Computed values

* LiLu2NbO6 (P2_1/c, monoclinic), +1.6% (010) biaxial strain: HSE06 hybrid DFT maximum distance from Lu to its first-shell neighbors 2.794 angstrom, strain perpendicular to the (010) plane -0.923 %